compound & space group & functional & unit cell volume [Å³] & number of formula units Z \\
\hline
silver lithium titanium sulfide (Ag$_2$Li$_2$TiS$_4$) & I$\bar{4}$2m & WC & 365.0 & 2 \\